{"formula": "Sr2GaTaO6", "sg": "C2/m", "xc": "AM05", "theoretical lowest direct bandgap [eV]": 4.084}
{"formula": "Sc6PtCu5", "sg": "Cmmm", "xc": "BLYP", "density of states within about 0.4 eV of the Fermi energy [states/eV per atom]": 0.793}
{"formula": "Pt3S2Se4", "case": "Te dopant on a Se site (site 1 of 2) in a sheet, 1 of 12 replaced", "xc": "r²SCAN", "ΔE_sub [eV]": 0.2}
{"formula": "BaBiCoO4", "sg": "P-1", "xc": "r2SCAN+U", "E(VB) − E(VB−1) in the spin channel of the valence-band maximum [eV]": 0.11}
{"formula": "PbCr5Se8", "sg": "C2/m", "xc": "r²SCAN", "plasma frequency [eV]": 1.78, "RMS Fermi velocity [×10⁵ m/s]": 3.50, "ρ_0λ product [×10⁻¹⁶ Ω m²]": 75.2, "minimum plasma energy ħω_p [eV]": 0.75, "max. plasma freq. [eV]": 2.79, "ρ × λ (best axis) [×10⁻¹⁶ Ω m²]": 43.4}
{"formula": "Mn3B4", "sg": "Immm", "case": "(011) surface, ending in Mn over B and, on the other side, ending in Mn over Mn and B", "xc": "r²SCAN", "average surface formation energy [J m⁻²]": 2.84, "directionally averaged mean tensile surface stress f [N/m]": 0.2}
{"formula": "LiTlSrBr4", "sg": "P21/m", "xc": "r2SCAN+rVV10", "electric field gradient V_zz at Sr [×10²¹ V/m²]": 4.15, "quadrupole asymmetry parameter for strontium": 0.61, "Sr quadrupolar coupling constant C_Q (absolute value) [MHz]": 30.6, "highest nuclear quadrupole resonance frequency of strontium [MHz]": 4.94}
{"formula": "C20H12Ag2O4", "sg": "C2/c", "xc": "r2SCAN+rVV10", "elastic constant C46 [GPa]": 1.6}